Computed values

| Formula | Symmetry | System | Method | Remark | Result | observed |
|---|---|---|---|---|---|---|
| K (110) on Sr-terminated orthorhombic perovskite-type SrZrO3 (101) | - | - | r2SCAN+rVV10 | this method failed a lab check: a work of adhesion's change between two substrates | work of separation 0.38 J/m²; work of adhesion (at most twice the metal's surface energy) 0.26 J/m²; contact angle 0 degrees | - |
| Rb2TlFeCl6 | R-3m, no. 166 | - | r2SCAN+U+rVV10 | - | sizes of spin moments (with spin-orbit coupling, Fe) 4.02 μB | - |
| tavorite-type V(PO4)F | - | - | Boltzmann equation in r2SCAN+U | without scattering by spins | ratio of the lattice thermal conductivity in r2SCAN+U at 300 K in the best direction to that in the worst 2.45; lattice thermal conductivity in r2SCAN+U at 300 K in the worst direction 4.94 W/(m K); mean lattice thermal conductivity at 300 K by the Boltzmann equation in r2SCAN+U 9.05 W/(m K) | - |
| AlGe | Imm2, no. 44 | - | r2SCAN | - | shear modulus 35.4 GPa; Young's modulus 90.3 GPa; Poisson ratio 0.28; density 3.82 g/cm³; hydrostatic bulk modulus 65.7 GPa; universal anisotropy index 2.8 | - |
| ZnS (110) [F-43m] covered by CuAl (10-1) [C2/m] | - | - | r2SCAN+rVV10 | - | shortest distance across 2.27 Å; interface dipole -0.42 eV | - |
| Y4Ta2In3C3 | C2/c | - | r2SCAN | - | states at the Fermi level per eV per atom of its element (Y 4d) 0.45; states at the Fermi level per eV per atom of its element (Ta 5d) 0.57; states at the Fermi level per eV per atom of its element (In 5s) 0.040; states at the Fermi level per eV per atom of its element (In 5p) 0.24; states at the Fermi level per eV per atom of its element (C 2p) 0.098 | - |
| K2GeSe3 | P-1 | - | r2SCAN+rVV10 | - | shear modulus 8.6 GPa; Young's modulus 22.2 GPa; Poisson ratio 0.29; density 3.49 g/cm³; hydrostatic bulk modulus 17.6 GPa; universal anisotropy index 1.5 | density 3.48 g/cm³ (triclinic, directly measured density) |
| Mg2Hg2Se3Te | R3m, no. 160 | - | vdW-DF3-opt2 | without LO-TO splitting | highest zone-center phonon frequency 300 cm-1 | - |
| InCr2Se4 | Fd-3m, no. 227 | - | r2SCAN | - | magnetisation 0.49 T; spin polarisation at Fermi level 78 % | - |
| SrAu2Sn2 | P4/nmm, no. 129 | - | OFR2 | doubtful: it includes the strain energy of another functional's geometry | formation energy -0.57 eV/atom | - |
| BaPdO3 | P63/mmc | - | HSE06 | - | volume 14.8 Å³/atom | - |
| Cs2YbBrCl3 | I4mm, no. 107 | - | r2SCAN+rVV10 | - | theoretical band gap 0.78 eV | - |
| omega-phase Zr | - | - | r2SCAN | - | vibrational free energy (50 K) 24 meV/atom; vibrational free energy (100 K) 20 meV/atom; vibrational free energy (200 K) -3 meV/atom; vibrational free energy (298 K) -36 meV/atom; vibrational free energy (600 K) -184 meV/atom; vibrational free energy (1000 K) -439 meV/atom | - |
| PdAuF6 | P21/c | - | r2SCAN | - | bulk modulus 31 GPa | - |
| Y2GeO4(CO3) | P-1, no. 2 | at T = 600 K | r2SCAN | - | frequency below which heat is carried in 100 nm grains (50%) 71 cm-1; frequency below which heat is carried in 100 nm grains (90%) 260 cm-1 | - |
| Fe0.78B0.12Zr0.1 metallic glass | - | - | r2SCAN | a learned potential made the glass | harmonic heat capacity (500 K) 0.442 J/(g K); harmonic heat capacity (600 K) 0.448 J/(g K) | - |
| C13H8BrN3O | P-1, no. 2 | - | r2SCAN+rVV10 | - | distance to the next valence band 0.00 eV | - |
| Sc5MgAl4 | P4/mmm, no. 123 | - | r2SCAN | - | reflectance (450 nm) 55 %; reflectance (550 nm) 61 %; reflectance (633 nm) 61 %; reflectance (650 nm) 61 % | - |
| low quartz (SiO2) | - | Ge on the Si site neighboring Ge on the Si site (GeSi–GeSi) | PBE0 | Ge_Si–Ge_Si(-2) has rearranged away from the named sites; some electrons of Ge_Si–Ge_Si(-2) may be the host's own; the host may rearrange around Ge_Si–Ge_Si(-2) | transition level above valence band (0/-2) 7.41 eV | - |
| Sr2ZrMoO6 | P2_1/c, no. 14 | - | r2SCAN+U shifted to the HSE06 gap | - | theoretical onset above band gap 0.36 eV; onset of direct absorption at 10 per μm 1.84 eV; direct absorption at 589 nm 2.3 per μm; efficiency of an ideal solar cell 0.5 μm thick by direct absorption 13.9 % | - |
| Hf2Rh5P | Pbam, no. 55 | - | r2SCAN | - | states at Fermi level with spin-orbit coupling 0.06 per eV per atom; cohesive energy with spin-orbit coupling 6.16 eV/atom | - |
| Ni2GeO4 | Fd-3m, no. 227 | - | r2SCAN+U with independent particles and r2SCAN+U's gap | - | Abbe number 20.5; electronic permittivity by independent particles 4.30; absorption coefficient at 589 nm 0.00 per μm; limiting solar efficiency of a film 50 nm thick 0.1 % | - |
| KLiPuO3 | P21/m | - | r2SCAN | - | formation energy -2.63 eV/atom | - |
| HfTa2N | P4/nmm, no. 129 | - | r2SCAN+DMFT at 600 K with no U on the anions, paramagnetic, from the conductivity under 0.5 eV | - | plasma energy of the conductivity under 0.5 eV by DMFT 5.52 eV | - |
| Mg2InPN4 | Pmn2_1, no. 31 | Zn on the In site (ZnIn) | r2SCAN with HSE06 band edges | further charges may be stable | zero phonon line (electron capture at charge 0) 2.45 eV; relaxation energy (electron capture at charge 0) 0.53 eV; mean phonon energy (electron capture at charge 0) 76 meV; lower bound on the Huang Rhys factor (electron capture at charge 0) 6.9; classical barrier to nonradiative capture (electron capture at charge 0) 1.73 eV; emission peak if radiative (electron capture at charge 0) 1.92 eV | - |
| RbGaTe2 | I4/mcm, no. 140 | - | PET-OMAD-S (machine-learned potential) | - | lowest optical phonon at the zone centre (negative if imaginary) 45.91 cm⁻¹ | - |
| Fe6O5F7 | C2, no. 5 | - | r2SCAN+U | - | distance to the next valence band of its spin 1.11 eV; distance to the valence top of the other spin 0.84 eV | - |
| Lu2Ni21B6 | Fm-3m, no. 225 | - | r2SCAN | - | mean Bader basin volume (Lu) 12.3 Å³; mean Bader basin volume (Ni) 10.7 Å³; mean Bader basin volume (B) 7.3 Å³ | - |
| K4BeP2 | R-3m | K vacancy, site 6c at 0 0 0.21, in the growth that favours it most | r2SCAN+rVV10 with HSE06 band edges | further charges may be stable | formation energy with Fermi level at valence band top (charge 0) 1.42 eV; formation energy with Fermi level at valence band top (charge -1) 2.19 eV | - |
| Hf3RhGe3 | C2/m, no. 12 | - | r2SCAN | - | states at the Fermi level per eV per atom of its element (Hf 5d) 0.57; states at the Fermi level per eV per atom of its element (Rh 4d) 0.48; states at the Fermi level per eV per atom of its element (Ge 4s) 0.008; states at the Fermi level per eV per atom of its element (Ge 4p) 0.13 | - |
| YAg5Al7 | C2, no. 5 | neutral Al-on-Ag antisite defect (AlAg) (next to 4 Ag and 6 Al), relative to the pure elements, supercell of 26 atoms | HSE06 | doubtful: it includes the strain energy of another functional's geometry | formation energy 0.36 eV | - |
| AgCd2GaSe4 | Cm | - | r2SCAN+rVV10 | - | volume 26.4 Å³/atom | - |